According to r2SCAN+rVV10, alpha-tin(II) sulfide (Pnma) has a conventional cell volume of 196.5 Å³, a number of formula units Z of 4 and a volume per atom of 24.56 Å³.

According to PET-MAD-S 1.6 (machine-learned potential), ZnSn4SeTe4 (I4mm) has a conventional cell volume (Z = 2) of 599.3 Å³.

According to r2SCAN+D3(BJ), Hf2SnS4Se2 (P-3m1) has a conventional cell volume (9 atoms) of 213.4 Å³.

At the GGA-PBE level, Li2NiFeO4 (I-4m2) shows a conventional cell volume of 136.7 Å³ and a number of atoms in the cell of 16.

At the GGA-PBE level, MnP-type platinum monogermanide (Pnma) shows a conventional cell volume (8 atoms) of 134.8 Å³.

At the PET-OMat-S (machine-learned potential) level, the Ti-V compound TiV2 (Fd-3m) shows a conventional cell volume of 359.9 Å³ and a number of formula units Z of 8.

According to GFN1-xTB (tight binding), CoSi (cobalt monosilicide) (Immm) has a conventional cell volume (8 atoms) of 100.3 Å³ and a volume per atom of 12.53 Å³.

At the PBE+U level, MnGa2As3O12 (C2) shows a conventional cell volume of 544.0 Å³ and a number of formula units Z of 2.

At the LAK level, cubic zirconium mononitride shows a conventional cell volume of 99.19 Å³ and a number of atoms in the cell of 8.

According to r2SCAN+rVV10, cobalt gold silicide (CoAuSi2) (Pmn2_1) has a conventional cell volume (Z = 2) of 111.1 Å³.

According to GGA-PBEsol, Mg2HgCd3S3Te3 (P31m) has a conventional cell volume (Z = 1) of 345.9 Å³.

At the HSE level, nickel platinum iridium oxide (Ni2PtIrO8) (Cmm2) shows a conventional cell volume (Z = 2) of 236.4 Å³.